First-principles data

Compound, Symmetry, Functional, Result
AgMgF4, P2_1/c, r²SCAN, energy above the convex hull 41 meV per atom; E_coh 3.89 eV/atom; theoretical density 4.61 g/cc
Y5Al2Se2, Cmce, r²SCAN, mean Bader effective charge Q_B of Y 1.43 e; mean Bader effective charge Q_B of Al -1.95 e; mean Bader effective charge Q_B of Se -1.63 e